Simulation summary

crystal  symmetry  functional  result
monoclinic WNbS4  Cm  PBE+D3(BJ)  cell volume 213.2 Å³; number of formula units Z 2; volume per atom 17.77 Å³
tetragonal Nb3TaPb2Ba2O12  I4mm  MACE-MPA-0 (machine-learned potential)  cell volume V (40 atoms) 565.2 Å³
monoclinic Bi4CdZnSr4  Cm  SOGGA11  unit cell volume 745.4 Å³; number of formula units Z 2
monoclinic SnSiO4  P2_1  r2SCAN+rVV10  unit cell volume 278.6 Å³; number of formula units Z 4
tetragonal AgPt4MgSb  P4/mmm  HSE12+SOC  cell volume V 119.3 Å³; number of formula units Z 1
trigonal Ir2CoSi2  P-3m1  r2SCAN  unit cell volume (Z = 1) 65.84 Å³
Ta3C2N  P-3m1  r2SCAN  volume of the unit cell 65.82 Å³; number of formula units Z 1
In2AlAsP2  Cc  r2SCAN+rVV10  cell volume 585.6 Å³; number of atoms in the cell 24; volume per atom 24.40 Å³
tetragonal Cu3Co3FeW  P-4m2  EAM (force field)  volume of the unit cell (Z = 1) 96.01 Å³
monoclinic C5H4N2Se2  P2_1/m  r2SCAN+rVV10  cell volume (26 atoms) 304.2 Å³
BaPbZr2O6  Pmm2  PBEsol  conventional cell volume (Z = 1) 145.6 Å³
rhombohedral ScY3O6  R-3  r2SCAN+D3(BJ)  cell volume V (hexagonal axes) 839.4 Å³; number of atoms in the cell 60; volume per atom 13.99 Å³
trigonal strontium metatantalate  P-31m  r2SCAN  cell volume (Z = 1) 129.8 Å³; volume per atom 14.42 Å³
orthorhombic ZnBeMg4S4Se2  Amm2  PBEsol  unit-cell volume (Z = 2) 416.1 Å³; volume per atom 17.34 Å³
trigonal AlInPAs  P3m1  r2SCAN  unit cell volume 96.99 Å³; number of formula units Z 1; volume per atom 24.25 Å³
hexagonal triuranium octaoxide  -  r2SCAN  volume of the conventional unit cell (11 atoms) 165.8 Å³; volume per atom 15.07 Å³